DFT results

Crystal & Space group & Case & Theory & Result \\
\hline
orthorhombic O$_4$SSn & Pnma & neutral oxygen vacancy (V$_{\mathrm{O}}$), Wyckoff position 4c at (0.42, 0.25, 0.9), O-rich limit & r²SCAN+rVV10 & E$_f$ (unrelaxed) 3.08 eV; change in total magnetic moment 0.0 μB \\
Cs2Se4S & P-1 & - & r²SCAN+rVV10 shifted to the HSE06 gap & computed absorption edge offset above E$_g$ 0.09 eV; photon energy at which the direct absorption coefficient reaches 10 μm⁻¹ 2.17 eV; α$_{dir}$(589 nm) 5.7 per μm; ideal solar cell efficiency for a 0.5 μm thick absorber with direct absorption only 28.1 % \\
monoclinic AgCuIn$_2$Se$_2$Te$_2$ & C2 & - & HSE06+SOC & largest principal value of the undoped σ/τ tensor at 600 K 0.0053 ×10¹⁸ per Ω m s; largest principal value of the undoped σ/τ tensor at 900 K 0.081 ×10¹⁸ per Ω m s; second-largest eigenvalue of the σ/τ tensor at zero doping and 600 K 0.0046 ×10¹⁸ per Ω m s; second-largest eigenvalue of the σ/τ tensor at zero doping and 900 K 0.073 ×10¹⁸ per Ω m s; undoped σ/τ along the least conducting axis at 600 K 0.0045 ×10¹⁸ per Ω m s; undoped σ/τ along the least conducting axis at 900 K 0.072 ×10¹⁸ per Ω m s \\
K2Li3FeO4 & P21/c & at 300 K & r²SCAN+U & κ$_L$ 2.0 W/mK; isotope-pure lattice thermal conductivity (LTC) 2.0 W/mK; lattice thermal conductivity at a crystallite size of 100 nm 1.7 W/mK; thermal diffusivity of the lattice 0.77 mm²/s; C$_V$ per unit volume 2.64 MJ/(m³ K); heat-capacity-weighted anharmonic linewidth (% of frequency) 3.7 \\
antifluorite dirhodium phosphide (111)/rhombohedral arsenic(0001) & - & - & r²SCAN+rVV10 & W$_{sep}$ 1.70 J/m²; minimum distance across the interface d$_{min}$ 2.39 Å; work function difference (Rh$_2$P minus As) 0.23 eV \\
CuZrO3 & P21 & - & r2SCAN meta-GGA & average volume per atom 11.2 Å3/atom \\
tetragonal TlBiPa$_2$O$_8$ (thallium bismuth protactinium oxide) & I$\bar{4}$ & - & r2SCAN meta-GGA & Tl–O nearest-neighbor distance 2.20 Å; Pa–O nearest-neighbor distance 2.21 Å; Bi–O nearest-neighbor distance 2.36 Å \\
CuMo17N36 & R3m & - & HSE06 hybrid DFT & computed bandgap 0.00 eV \\
hexagonal ordered ZrAs$_{0.5}$P$_{0.5}$ & P6$_3$/mmc & - & r2SCAN meta-GGA & density of states at the Fermi level 0.27 per eV per atom \\
orthorhombic Nb$_3$AlN (niobium aluminum nitride) & Cmcm & - & r2SCAN meta-GGA & color coordinate L* 79; CIELAB red-green coordinate a* 0.00; colour coordinate b* 2; C*$_{ab}$ 2 \\
tetragonal Au-Ag compound AuAg$_4$ & I4/m & - & PET-OMat-S (machine-learned potential) & elastic stiffness constant C$_{44}$ 34.01 GPa; Voigt-Reuss-Hill Poisson ratio ν$_{VRH}$ 0.391; aggregate compressional wave velocity V$_P$ 3.282 km s⁻¹; polycrystalline shear wave velocity 1.389 km s⁻¹; Debye temperature Θ$_D$ from the average sound velocity 179.0 K \\
Y2Pd5Ge2 & P4/mmm & - & r2SCAN meta-GGA & ε$_1$ at 633 nm -10; optical dielectric constant (imaginary part, 633 nm) 25 \\